Q: What does r2SCAN+rVV10 give for AcCaLiN₂ [P3m1]?
A: The magnetic moment per atom is 0.00 μB per atom.

Q: What does r2SCAN give for Pd substituting for Cu in IrCoCu2Al4 [Cmm2] (1 in 8) (remark: doubtful: it includes the strain energy of another functional's geometry)?
A: The substitution energy E_sub is -1.03 eV.